DFT results

Compound	Symmetry	Theory	Result
Zn<sub>2</sub>Mg<sub>5</sub>O<sub>7</sub>	C2/m, #12	MACE-MPA-0 (machine-learned potential)	conventional cell volume 274.0 Å³; number of formula units Z 2
PaCI	R-3m, #166	r2SCAN+rVV10	conventional cell volume (hexagonal axes) 444.1 Å³; number of atoms in the cell 18
CdHg4Se5	I-4m2	PBEsol	conventional cell volume 577.3 Å³; number of atoms in the cell 20; volume per atom 28.87 Å³
CuBaSbTe<sub>3</sub>	P2<sub>1</sub>/m, #11	r2SCAN	conventional cell volume 396.7 Å³; number of atoms in the cell 12